Calculations on ZnNaKO2 (No. 15) with PET-OMat-S (machine-learned potential) yield a unit cell volume of 314.2 Å³ and a number of formula units Z of 4.
With PET-OMat-S (machine-learned potential), we obtain for Pb2CaSrTe4 (No. 65) a unit cell volume of 565.7 Å³, a number of formula units Z of 2 and a volume per atom of 35.36 Å³.
Calculations on AlSb (No. 136) with SCAN+rVV10 yield a cell volume V (Z = 4) of 245.8 Å³ and a volume per atom of 30.73 Å³.
With SevenNet-l3i5 (machine-learned potential), we obtain for ordered Cd0.2Hg0.8S0.6Te0.4 (No. 8) a volume of the unit cell of 609.6 Å³ and a number of atoms in the cell of 20.